When NbRuRhGa (space group #216) is calculated with DFT (r2SCAN), the optical absorption per unit volume of a small spherical particle in water between 400 and 700 nm is 5.3 μm²/μm³ and the optical absorption per unit volume of a small spherical particle in water between 700 and 1350 nm is 3.4 μm²/μm³.
We ran DFT (r2SCAN) on Cs3RbMn2Br9 (space group P-3m1) and found that its Curie point temperature is 199 K, its T$_{MF}$ is 438 K, its asymptotic Curie temperature is 438 K and its magnon bandwidth is 83 meV.
We ran WC on SrAuO$_2$ (space group #12) (-1.5% uniaxial strain along [010]) and found that its CBM effective mass is 0.44 m₀.
We ran DFT (r2SCAN) on an Y$_{\mathrm{Hf}}$-Al$_{\mathrm{Hf}}$ pair in HfZrO$_4$ (hafnium zirconate) (space group #7) (an ordered alloy) (remark: the host may rearrange around Al_Hf–Y_Hf(0)) and found that its transition level (0/-2) above E$_v$ is 0.63 eV.
When SrAcCrO$_4$ (space group #107) is calculated with r²SCAN+U, the magnitude of the spin contribution to the chromium magnetic moment in the presence of SOC is 2.35 Bohr magnetons.
When Mn$_2$CoSn (space group #44) is calculated with DFT (r2SCAN), the shear elastic modulus is 42.3 GPa, the elastic modulus is 111 GPa, the Poisson's ratio is 0.32, the crystal density is 7.91 g/cm³, the bulk modulus B is 101 GPa and the Ranganathan–Ostoja-Starzewski anisotropy index is 5.3.
When a Bi$_{\mathrm{Nb}}$ center in Aurivillius-phase strontium bismuth niobium oxide (space group #36) is calculated with r²SCAN with HSE06 band edges, the ZPL energy for hole capture by the -2 charge state is 1.94 eV, the relaxation energy E$_{rel}$ (hole capture, initial charge -2) is 0.75 eV, the avg. phonon energy (h⁺ capture at q = -2) is 69 meV, the lower limit on the Huang–Rhys factor for hole capture by a center of charge -2 is 10.8, the classical activation energy for non-radiative capture of a hole by the defect with charge -2 is 0.47 eV and the peak emission energy E$_{em}$ for hole capture at charge -2 (if radiative) is 1.19 eV.
We ran DFT (r2SCAN) on Sc$_3$NiCu$_2$ (space group #65) (remark: metallic, and in good metals electrons carry most of the heat) and found that its ratio of bulk modulus to shear modulus is 2.27, its longitudinal speed of sound is 5.49 km/s, its sound velocity v$_T$ (shear mode) is 2.89 km/s, its average sound velocity is 3.23 km/s, its θ$_{Debye}$ is 378 K and its minimum lattice contribution to the thermal conductivity is 0.97 W m⁻¹ K⁻¹.
When EuGdAl3O7 (space group P21) is calculated with DFT (r2SCAN), the site-resolved magnetic moment (Eu) is 6.74 Bohr magnetons and the site-resolved magnetic moment (Gd) is -6.86 Bohr magnetons.
When Y$_2$H$_2$TeSe (space group #164) is calculated with DFT (r2SCAN), the calculated smallest direct band-gap energy E$_g$,dir is 2.08 eV and the calculated band gap in the presence of spin-orbit coupling is 1.82 eV.
When Ta$_2$CrRh$_9$ (space group #164) is calculated with PET-OMat-S (machine-learned potential), the lowest q = 0 optical phonon frequency ν$_{opt}$ (minus sign if imaginary) is 97.57 cm^-1.
We ran DFT (r2SCAN) on Ta$_5$Mn$_4$Pd (space group #123) and found that its nearest-neighbour bond length d(Ta–Mn) is 2.62 Å and its nearest-neighbour bond length d(Ta–Pd) is 2.86 Å.
We ran r²SCAN+rVV10 with HSE06 band edges on cubic GeTe(100) deposited on tetragonal NdOBr(001) (remark: 4f levels left out) and found that its valence band offset E$_v$(GeTe) − E$_v$(NdOBr) is 3.55 eV and its conduction band offset E$_c$(GeTe) − E$_c$(NdOBr) is -1.66 eV.
When Rb$_2$B$_2$P$_2$S$_9$ (space group #31) is calculated with r²SCAN+rVV10, the effective electron mass in the a direction is 0.41 m₀, the electron effective mass along the c axis is 3.0 m₀ and the electron effective mass along the b axis is 3.2 m₀.
When a (310)-oriented surface of Sc$_6$Te$_2$Se (space group #12) (Te termination above Sc) is calculated with DFT (r2SCAN), the isotropic part of the surface stress tensor (positive for tension) is 1.0 N/m.
We ran DFT (r2SCAN) on a V$_{\mathrm{In}}$ (q = 0) center in ScInGaN$_3$ (space group #9) (36-atom cell) and found that its average outward movement of the atoms coordinating the defect site is 0.195 Å and its maximum host-atom displacement Δr$_{max}$ is 0.247 Å.
When Mg2Cd3Se5 (space group I-4m2) is calculated with r²SCAN+rVV10 and r²SCAN, the stiffness matrix element C$_{11}$ is 78.7 GPa, the stiffness matrix element C$_{12}$ is 33.1 GPa, the stiffness matrix element C$_{13}$ is 46.9 GPa, the stiffness matrix element C$_{33}$ is 62.6 GPa, the stiffness matrix element C$_{44}$ is 22.7 GPa and the stiffness matrix element C$_{66}$ is 8.8 GPa.
We ran DFT (r2SCAN) on Cu$_6$CoSnS$_8$ (space group #216) and found that its orbital-resolved DOS at E$_F$ for Cu 3d (eV⁻¹ per Cu atom) is 0.69, its orbital-resolved DOS at E$_F$ for Co 3d (eV⁻¹ per Co atom) is 1.02, its orbital-resolved DOS at E$_F$ for Sn 5s (eV⁻¹ per Sn atom) is 0.008, its orbital-resolved DOS at E$_F$ for Sn 5p (eV⁻¹ per Sn atom) is 0.037 and its orbital-resolved DOS at E$_F$ for S 3p (eV⁻¹ per S atom) is 0.69.
When a (11$\bar{2}$0)-oriented surface of Ca$_5$Mg (space group #187) (3.8 Å film) is calculated with r²SCAN+D3(BJ)-ATM, the surface formation energy is 0.58 J/m^2.
When SrMg$_2$N$_2$ (space group #164) is calculated with HSEsol, the calculated band gap is 2.85 eV.
We ran DFT (r2SCAN) on the (130) surface of LaCuZr2N4 (space group Cmcm) (ending in half a plane of Cu over LaN, from the bulk band edges) and found that its valence band maximum below the vacuum level is 3.25 eV.
We ran DFT (r2SCAN) on NiPtCuSn (space group #216) and found that its imaginary part of the dielectric constant due to interband transitions at 3 eV is 7.8 and its imaginary part of the dielectric constant due to interband transitions at 5 eV is 9.3.
When Co5Ga (space group Cmmm) is calculated with DFT (r2SCAN), the crystal density is 8.89 g/cm³.
We ran DFT (PBEsol) on the (010) surface of CoPdAu2Sn4 (space group C2/m) (10.3 Å film) and found that its density of electronic states g(E) within roughly 0.2 eV on either side of the Fermi level is 0.639 states/eV per atom.